DFT results

- WC-type hafnium monosulfide: GGA-PBEsol unit cell volume (2 atoms) 33.28 Å³, volume per atom 16.64 Å³
- GaCe3N (Pm-3m): HSE06 hybrid DFT (remark: doubtful) cell volume (5 atoms) 124.1 Å³